DFT results

At the DFT-r2SCAN level, amorphous Co87P13 (remark: a learned potential made the glass) shows a c_v (harmonic, 500 K) of 0.436 kJ/(kg K) and a c_v (harmonic, 600 K) of 0.440 kJ/(kg K). According to r2SCAN+rVV10, melt-quenched amorphous Nb22.5Ti7.1O70.4 (remark: a learned potential made the glass) has a c_v (harmonic, 100 K) of 0.208 kJ/(kg K), a c_v (harmonic, 150 K) of 0.318 kJ/(kg K), a c_v (harmonic, 200 K) of 0.404 kJ/(kg K), a c_v (harmonic, 250 K) of 0.469 kJ/(kg K), a c_v (harmonic, 300 K) of 0.517 kJ/(kg K) and a c_v (harmonic, 400 K) of 0.580 kJ/(kg K).